Computed values

HSE06 predicts that Ni2(SO4)3 [C2/c] has a magnitude of the largest Ni magnetic moment within atomic spheres of 1.78 Bohr magnetons and a magnitude of the largest O magnetic moment within atomic spheres of 0.34 Bohr magnetons.

Boltzmann equation in r²SCAN+U, with Ba's mass set to 24.3 predicts that Ba3V2O8 [R-3m] (temperature: 600, mass of: Ba, mass: 24.3) has a r2SCAN+U BTE mode-averaged phonon linewidth normalized by frequency at 600 K with mass substitution on one element of 16.72 %.

r²SCAN predicts that Cr8 Cu1 Mn3 S16 [R3m] has a Cu atomic magnetic moment μ(Cu) of -0.17 Bohr magnetons.

vdW-DF3-opt1 predicts that KNaZnTe2 [I-4m2] has a B0 of 22 GPa.